DFT (r2SCAN) gives AlAuHf (F-43m) a cV(298 K) of 0.174 J/(g K).
DFT (r2SCAN) gives MgScRhO4 (Imma) a cV(298 K) of 0.546 J/(g K).
DFT (r2SCAN) gives MnLa2BaS5 (I4/mcm) a cV(298 K) of 0.333 J/(g K).
r2SCAN+U gives FeGd3O6 (Cmc2_1) a cV(298 K) of 0.324 J/(g K).
DFT (r2SCAN) predicts that Cs2Li2TiO4 (P-1) has a cV(298 K) of 0.456 J/(g K).
DFT (r2SCAN) predicts that Zr2La2O5Se2 (I4/mmm) has a cV(298 K) of 0.335 J/(g K).
r2SCAN+rVV10 predicts that NbCl4 (C2/m) has a cV(298 K) of 0.484 J/(g K).
r2SCAN+rVV10 predicts that ThNI (P4/nmm) has a cV(298 K) of 0.175 J/(g K).
DFT (r2SCAN) predicts that GaP3O9 (P2_1/c) has a cV(298 K) of 0.646 J/(g K).
r2SCAN+U predicts that α-FeSO4 (Cmcm) has a cV(298 K) of 0.643 J/(g K).
DFT (r2SCAN) gives HfMnMgSe4 (Imma) a cV(298 K) of 0.290 J/(g K).
DFT (r2SCAN) predicts that PdAgF6 (P-1) has a cV(298 K) of 0.506 J/(g K).